[r2SCAN+rVV10] TlGdSeS (space group R3m), 155Gd Mössbauer spectrum: isomer shift against a source in SmPd3 (Gd) = 0.51 mm/s, quadrupole coupling (Gd) = 1.62 mm/s, field gradient Vzz (Gd) = 3.69 ×10²¹ V/m², field gradient's asymmetry (Gd) = 0.04